Calculated properties

compound	symmetry	theory	volume [Å³ per atom]
Ba3Ir2O9	R-3m	DFT (PBE)	14.3